Simulation summary

Crystal	Space group	System	Theory	Cleavage energy [J/m2]
monoclinic Hf₂SnSe₅Te	Cm	2D sheet, 1 layer	r2SCAN+D3(BJ)	0.3